| formula | symmetry | theory | remark | result |
|---|---|---|---|---|
| rhombohedral sodium gold sulfide Na3AuS2 | R-3c | r2SCAN | - | total magnetic moment 0.00 μB/formula unit |
| TlRhCrO6 | P312 | SOGGA | - | net moment 0.03 μB/formula unit |
| tetragonal intermetallic Co2IrZn | P4/mmm | r2SCAN | another spin order may be lower | total magnetic moment per formula unit 4.64 μB |
| NdHfAl2 | P-3m1 | r2SCAN | 4f moments left out; the magnetic order is undecided | total spin moment 0.41 μB/formula unit |
| monoclinic Ge3As6S | P21/m | r2SCAN+rVV10 | - | total spin moment 0.00 μB/formula unit |
| CuCrO4 | Cmcm | r2SCAN+U | - | net moment 0.00 μB/formula unit |
| Mg6Sb3As | P3m1 | HSE06+D3 | - | net moment per formula unit 0.00 μB |
| tetragonal KMoO3(OH) | P43 | r2SCAN | - | magnetic moment per formula unit 0.00 μB |
| hexagonal intermetallic MgZr6Sn | P-6m2 | r2SCAN | - | magnetic moment 0.00 μB per formula unit |
| monoclinic NaCa3SbO6 | C2/c | r2SCAN | - | net magnetic moment 0.00 μB per formula unit |
| hexagonal intermetallic Mn4NiBi4 | P63/mmc | r2SCAN | - | magnetic moment 16.04 μB per formula unit |
| Co2PdNi6 | C2/m | HSE06 | another spin order may be lower | net moment per formula unit 8.98 μB |
| Nb6CoPt | Pm-3 | HSE06 | another spin order may be lower | magnetic moment per formula unit 0.97 μB |
| rhombohedral sodium copper fluoride NaCuF2 | R-3m | HSE06+D3 | - | magnetic moment 0.00 μB per formula unit |
| half-Heusler TaCoSn | - | r2SCAN | - | magnetic moment 0.00 μB per formula unit |
| irarsite (IrAsS) | P213 | r2SCAN | - | net magnetic moment 0.00 μB per formula unit |
| triclinic CH3NH3Br2 | P-1 | r2SCAN+D4 | - | magnetic moment per formula unit 0.00 μB |
| Mn3SnN | Cmcm | HSE06 | doubtful: it relaxed to a cell whose proportions differ from the given one's by over 8%; other calculations of this phase find no net moment | net magnetisation 12.83 μB per formula unit |
| orthorhombic cesium molybdenum bromide CsMo2Br7 | Fmm2 | rev-vdW-DF2 | - | net magnetisation 0.00 μB per formula unit |
| monoclinic Bi4As8O17 | Pc | r2SCAN+rVV10 | - | net moment 0.00 μB/formula unit |
| WV3O8 | Cmmm | PBEsol | other calculations of this phase find no net moment | total spin moment 4.90 μB/formula unit |
| hexagonal strontium manganese bismuth telluride SrMn4Bi3Te2 | P-6m2 | r2SCAN | the magnetic order is undecided | total magnetic moment 16.97 μB per formula unit |
| trigonal Gd3CCl4 | P3m1 | r2SCAN+rVV10 | the magnetic order is undecided | total magnetic moment 22.0 μB/formula unit |
| GdOs2Si2 | I4/mmm | r2SCAN | - | total spin moment 7.20 μB per formula unit |